HSE06 predicts that tetragonal CaGeAs2 [I-42d, #122] has a unit cell volume (Z = 4) of 412.0 Å³.

PBE gives rhombohedral Mn2NCl [R-3m, #166] a unit cell volume (hexagonal axes) of 163.3 Å³ and a number of atoms in the cell of 12.

r2SCAN+rVV10 predicts that monoclinic CsHg2I5 [P2_1/m, #11] has a unit cell volume of 674.2 Å³ and a number of formula units Z of 2.

HSE06 predicts that MgIrZn2 [P4/mmm] has a unit cell volume of 58.61 Å³ and a number of formula units Z of 1.